Calculated properties

the Bethe-Salpeter equation (on r2SCAN's bands) predicts that RbNaBaH₄ (No. 107) has a Bethe-Salpeter binding energy Eb of the first singlet exciton of 0.741 eV and an exciton singlet–triplet splitting of 357.1 meV.